Computed values

rhombohedral Bi₂Rh₃S₂ (space group #166) by r²SCAN -> Rh-projected spin moment magnitude from a calculation with spin-orbit coupling 0.18 μ_B
orthorhombic Zn₁₀LaBa (space group #47) by r²SCAN -> shear elastic modulus 32.4 GPa, Young's modulus (Y) 83.6 GPa, Poisson ratio 0.29, ρ_calc 6.88 g/cm3, bulk modulus (K) 66.5 GPa, elastic anisotropy (universal index) 0.79